Simulation summary

compound	symmetry	system	functional	result
Cs2Zn2STe2	C2/m	(110) surface, 12.4 Å film	PBEsol	E_surf 0.21 J m⁻²
Pd4MoW	P4/mmm	-	r2SCAN	elastic stiffness constant C11 407 GPa; elastic stiffness constant C12 106 GPa; elastic stiffness constant C13 163 GPa; elastic stiffness constant C33 325 GPa; elastic stiffness constant C44 111 GPa; elastic stiffness constant C66 47.6 GPa
HfS2 on MoTeS	-	-	HSE06 with r2SCAN's spin-orbit shift	theoretical band gap E_g of the bottom layer 1.49 eV; theoretical band gap E_g of the top layer 2.01 eV
Ir4Mn3V	Pmmm	-	r2SCAN	net magnetic moment μ 0.00 μB/atom